Simulation summary

We ran r²SCAN+rVV10 on Cl8 Mg3 Rb2 [C2/m] and found that its electron mass (at 4° from c) is 0.49 m_e and its electron mass (across that direction) is 0.44 m_e. We ran r2SCAN meta-GGA on monoclinic CsHSO4 and found that its electron mass (at 4° from c) is 0.47 m_e, its electron mass (along b) is 0.52 m_e and its electron mass (at 4° from the normal to the bc plane) is 0.53 m_e. When C4H5ClN2O4 [P21/c] is calculated with r²SCAN+rVV10, the electron mass (at 2° from a) is 5.2 m_e, the electron mass (along b) is 10 m_e and the electron mass (at 2° from the normal to the ab plane) is 38 m_e. When Cl8 Co2 Cr1 Rb1 [R-3] is calculated with r²SCAN+U+rVV10, the electron mass (in the ab plane) is 19 m_e. We ran r²SCAN+rVV10 on beta-SiBr4 and found that its electron mass (at 3° from [101]) is 0.77 m_e, its electron mass (along b) is 1.1 m_e and its electron mass (at 2° from [10−1]) is 1.2 m_e. When BaCoNbO5 [C2/c] is calculated with r²SCAN+U, the electron mass (at 14° from a) is 10 m_e, the electron mass (at 14° from the normal to the ab plane) is 18 m_e and the electron mass (along b) is 24 m_e. When Cr5 Fr1 S8 [C2/m] is calculated with r2SCAN meta-GGA, the electron mass (at 24° from [101]) is 0.51 m_e, the electron mass (along b) is 5.3 m_e and the electron mass (at 15° from [10−1]) is 44 m_e. When S1 Sc2 Se2 [C2/m] is calculated with r2SCAN meta-GGA, the electron mass (at 27° from a) is 0.39 m_e, the electron mass (at 27° from the normal to the ab plane) is 0.51 m_e and the electron mass (along b) is 0.57 m_e. We ran r²SCAN+rVV10 on C14H18N3OP [Cmc21] and found that its electron mass (along b) is 1.2 m_e, its electron mass (along a) is 1.3 m_e and its electron mass (along c) is 2.0 m_e. When Bi4Ta2O11 [P-1] is calculated with r2SCAN meta-GGA, the electron mass (along b) is 1.6 m_e, the electron mass (normal to the ab plane) is 2.1 m_e and the electron mass (along a) is 21 m_e. We ran r²SCAN+U on Ba2HfVO6 [I4/mmm] and found that its electron mass (in the ab plane) is 1.4 m_e and its electron mass (along c) is 0.65 m_e. We ran r²SCAN+rVV10 on C8H11N3O4Zn [P-1] and found that its electron mass (at 19° from [011]) is 8.3 m_e, its electron mass (at 12° from a) is 16 m_e and its electron mass (at 19° from [01−1]) is 50 m_e. When Cr1 Ge2 La6 Se14 [P1] is calculated with r²SCAN+rVV10, the electron mass (at 19° from [110]) is 1.7 m_e, the electron mass (at 27° from a) is 2.1 m_e and the electron mass (at 10° from c) is 3.9 m_e. We ran r²SCAN+U on MnIn(BF4)F2 [C2] and found that its electron mass (at 4° from c) is 0.57 m_e, its electron mass (along b) is 0.93 m_e and its electron mass (at 4° from the normal to the bc plane) is 1.1 m_e. When Sr3CaGe2 [Ibam] is calculated with r2SCAN meta-GGA, the electron mass (along b) is 0.31 m_e, the electron mass (along c) is 0.61 m_e and the electron mass (along a) is 0.91 m_e. We ran r²SCAN+rVV10 on ordered Mg0.5Hg0.5Se [Pna21] and found that its electron mass (along c) is 0.14 m_e, its electron mass (along b) is 0.15 m_e and its electron mass (along a) is 0.17 m_e. When Br6 Ge1 Mn1 Na2 [R3] is calculated with r²SCAN+U+rVV10, the electron mass (in the ab plane) is 1.7 m_e and the electron mass (along c) is 1.1 m_e. When C4 O12 Sr1 Zn3 [R32] is calculated with r2SCAN meta-GGA, the electron mass (in the ab plane) is 0.82 m_e and the electron mass (along c) is 2.1 m_e. When Li3 Mn1 O6 Pb1 [P1] is calculated with r2SCAN meta-GGA, the electron mass (at 6° from [01−1]) is 10 m_e and the electron mass (at 13° from [110]) is 29 m_e. We ran r2SCAN meta-GGA on CsRbTeF6 [P3] and found that its electron mass (along c) is 1.5 m_e. We ran r²SCAN+rVV10 on C4H9NOS2 [P-1] and found that its electron mass (at 21° from b) is 1.8 m_e, its electron mass (at 17° from [111]) is 2.3 m_e and its electron mass (at 15° from [1−1−1]) is 8.5 m_e. When C6H18N4O7S2 [P-1] is calculated with r²SCAN+rVV10, the electron mass (at 3° from [011]) is 5.1 m_e, the electron mass (at 3° from the normal to the bc plane) is 19 m_e and the electron mass (at 8° from [01−1]) is 26 m_e. We ran r2SCAN meta-GGA on Bi3 I2 O4 Tl1 [Amm2] and found that its electron mass (along a) is 0.26 m_e, its electron mass (along b) is 0.26 m_e and its electron mass (along c) is 1.3 m_e. We ran r2SCAN meta-GGA on Cd1 O3 Pb1 [Pnma] and found that its electron mass (along b) is 0.11 m_e, its electron mass (along c) is 0.14 m_e and its electron mass (along a) is 0.16 m_e.